CaAg₇Al₅ (Imm2, no. 44) by r2SCAN, from the optical spectrum => plasma energy of the free electrons 4.39 eV
Na2Mg2Zn15 (R-3m) by r2SCAN, from the optical spectrum => plasma energy of the free electrons 5.44 eV
ThCoSn (P6̄2m, no. 189) by r2SCAN+rVV10, from the optical spectrum => plasma energy of the free electrons 2.15 eV
Y4BiPdSe3 (R3m) by r2SCAN+rVV10, from the optical spectrum => plasma energy of the free electrons 3.40 eV
PaZrTc₂ (P2₁/m, no. 11) by r2SCAN, from the optical spectrum => plasma energy of the free electrons 2.98 eV
LaBiSb (Cmce, no. 64) by r2SCAN+rVV10, from the optical spectrum => plasma energy of the free electrons 3.85 eV
Ba₃LaZr₂Ti₂N₈ (C2/m, no. 12) by r2SCAN+rVV10, from the optical spectrum => plasma energy of the free electrons 2.38 eV
Co₃Ga₄ (Im3̄m, no. 229) by r2SCAN, from the optical spectrum => plasma energy of the free electrons 3.82 eV
ordered Sc₁.₅Al₀.₅N (P6₃/mmc, no. 194) by r2SCAN, from the optical spectrum => plasma energy of the free electrons 3.95 eV
Th5Sn4 (P63/mcm) by r2SCAN+rVV10, from the optical spectrum => plasma energy of the free electrons 2.76 eV
C₂₀H₅₆Br (Pm, no. 6), wavelength: 633, thickness: 10 by r2SCAN, from the optical spectrum => plasma energy of the free electrons 1.89 eV
Ba₇In₃O₂ (Cmmm, no. 65) by r2SCAN, from the optical spectrum => plasma energy of the free electrons 1.84 eV